First-principles data

SbSiTe3 (space group R-3, No. 148) / r2SCAN, averaged at 300 K / average hole effective mass 0.44 m_0
PbFCl-type BiOBr / r2SCAN+rVV10, averaged at 300 K / average hole effective mass 1.18 m_0
trigonal Cd$_3$PCl$_3$ (space group P$\bar{3}$m1, no. 164) / r2SCAN+rVV10, averaged at 300 K / average hole effective mass 22.26 m_0
Sb2(AsO4)(PO4) (space group Pm) / r2SCAN, averaged at 300 K / average hole effective mass 0.95 m_0
hexagonal InGaS$_2$ (space group P6$_3$mc, no. 186) / r2SCAN+rVV10, averaged at 300 K / average hole effective mass 0.48 m_0
cubic Rb$_2$AgSbCl$_6$ (space group Fm$\bar{3}$m, no. 225) / r2SCAN+rVV10, averaged at 300 K / average hole effective mass 0.40 m_0
cubic CaGe$_3$Te$_4$ (space group Pm$\bar{3}$m, no. 221) / r2SCAN+rVV10, averaged at 300 K / average hole effective mass 0.07 m_0
cubic ZnAl$_2$S$_4$ (space group Fd$\bar{3}$m, no. 227) / r2SCAN, averaged at 300 K / average hole effective mass 0.75 m_0
monoclinic Ge$_2$HBr·2H$_2$O (space group Cm, no. 8) / r2SCAN+rVV10, averaged at 300 K / average hole effective mass 0.56 m_0
half-Heusler HfIrSb / r2SCAN+rVV10, averaged at 300 K / average hole effective mass 0.51 m_0
trigonal PoO$_2$ (space group P$\bar{3}$m1, no. 164) / r2SCAN+D4, averaged at 300 K / average hole effective mass 1.40 m_0